{"compound": "Ca2Ge4AsP3", "space_group": "Pm", "system": "+6.75% shear strain between [010] and [001]", "method": "r2SCAN+rVV10", "lowest optical phonon at the zone centre (negative if imaginary) [cm⁻¹]": 62.98}
{"compound": "MgGa2SiN4", "space_group": "I-42m", "method": "r²SCAN", "refractive indices for light polarised (across c)": 2.181, "refractive indices for light polarised (along c)": 2.198}
{"compound": "Li3FeIrO5", "space_group": "P-1", "method": "r2SCAN+U", "electron effective mass [electron masses]": 41.00}
{"compound": "BaHfAu2Ga2", "space_group": "P-6m2", "method": "r²SCAN", "elastic constant (C11) [GPa]": 175, "elastic constant (C12) [GPa]": 83.1, "elastic constant (C13) [GPa]": 32.9, "elastic constant (C33) [GPa]": 119, "elastic constant (C44) [GPa]": 27.6}
{"compound": "LaMgAuGe2", "space_group": "I-4m2", "method": "r²SCAN", "electrons per atom (filled shells, La 5d)": 2.2, "band centre from the Fermi level (filled shells, La 5d) [eV]": -2.86, "electrons per atom (filled shells, La 4f)": 0.2, "band centre from the Fermi level (filled shells, La 4f) [eV]": -1.75, "electrons per atom (filled shells, Au 5d)": 9.6, "band centre from the Fermi level (filled shells, Au 5d) [eV]": -5.48}
{"compound": "BaLaAuTeSe2", "space_group": "Cmcm", "method": "r2SCAN with spin–orbit coupling", "undoped Seebeck coefficient (a, 900 K) [μV/K]": 39, "undoped Seebeck coefficient (b, 900 K) [μV/K]": -809, "undoped Seebeck coefficient (c, 900 K) [μV/K]": 203}
{"compound": "ordered In0.5Ga0.5As0.5Sb0.5", "space_group": "P4/mmm", "system": "under 1.5 GPa", "method": "GGA-PBEsol", "density of states within about 0.2 eV of the Fermi level [states/eV per atom]": 0.534, "mean Fermi velocity [10⁵ m/s]": 8.453}
{"compound": "Ta2Nb3Ru", "space_group": "Cmmm", "method": "r²SCAN", "field gradient Vzz (Ru) [×10²¹ V/m²]": -3.26, "field gradient's asymmetry (Ru)": 0.48, "quadrupole coupling size (Ru) [MHz]": 36.3, "highest NQR line (Ru) [MHz]": 10.5}
{"compound": "La5Ge3C", "space_group": "P6_3/mcm", "method": "r²SCAN", "unscreened plasma energy of free electrons [eV]": 1.44, "least unscreened plasma energy over polarisations [eV]": 1.02, "lowest plasmon [eV]": 12.96, "sunlight absorbed by an opaque piece [%]": 53, "daylight through a 10 nm film [%]": 27, "width of hyperbolic range [eV]": 0.00}
{"compound": "NbMn4Cd", "space_group": "F-43m", "method": "WC", "density of states within about 0.2 eV of the Fermi level [states/eV per atom]": 1.178, "spin polarisation near the Fermi level [%]": 2.26, "largest spin moment on one atom [μB]": 2.244}
{"compound": "Mn2Ga3(001) surface", "space_group": "I4/mmm", "method": "r²SCAN", "work function [eV]": 4.76}
{"compound": "C4H12BKO12Sr", "space_group": "P1", "method": "r2SCAN+rVV10", "electron effective mass [electron masses]": 4.90}
{"compound": "Sc2ZrAl5", "space_group": "I4/mmm", "system": "(100) surface, 10.2 Å film", "method": "r²SCAN", "density of states within about 0.2 eV of the Fermi level [states/eV per atom]": 0.482}
{"compound": "Nb2CrRh9", "space_group": "P4/mmm", "method": "r²SCAN", "states at the Fermi level [per eV per atom]": 0.69}
{"compound": "I4/mmm WSi2(101) on I-42d ZnGeP2(110)", "method": "r2SCAN+rVV10", "remark": "this method failed a lab check: work of separation", "work of separation [J/m²]": 1.87}
{"compound": "YTaO2(TeO3)2", "space_group": "Cmce", "method": "r²SCAN", "elastic constant (C11) [GPa]": 238, "elastic constant (C12) [GPa]": 56.2, "elastic constant (C13) [GPa]": 33.6, "elastic constant (C22) [GPa]": 174, "elastic constant (C23) [GPa]": 37.3, "elastic constant (C33) [GPa]": 105}